Calculated properties

[r2SCAN] Rh4Zn5Ge (C2/m): elastic stiffness C44 = 74.1 GPa, elastic stiffness C55 = 39.4 GPa, elastic stiffness C66 = 71.5 GPa, elastic stiffness C15 = 13.2 GPa, elastic stiffness C25 = 3.7 GPa, elastic stiffness C35 = -35.1 GPa
[r2SCAN] Ta6W (C2/m): elastic stiffness C11 = 310 GPa, elastic stiffness C12 = 175 GPa, elastic stiffness C13 = 157 GPa, elastic stiffness C22 = 309 GPa, elastic stiffness C23 = 169 GPa, elastic stiffness C33 = 306 GPa